PET-OMat-S (machine-learned potential) run on BP (R-3m) finished: E − E_ZB = 90.01 meV per atom
DFT-HSE06 run on wurtzite BAs (P63mc) (remark: doubtful: it includes the strain energy of another functional's geometry) finished: E − E_ZB = 9.86 meV per atom